Computed values

crystal & symmetry & method & reflectance at 58.4 nm by TDDFT [%] & reflectance at 30.4 nm by TDDFT [%] & depth of absorption at 58.4 nm by TDDFT [nm] & depth of absorption at 30.4 nm by TDDFT [nm] & depth of absorption at 30.4 nm over that at 58.4 nm \\
\hline
BeS3 & I-43m & r2SCAN & 13.8 & 0.27 & 15.9 & 311.8 & 19.7 \\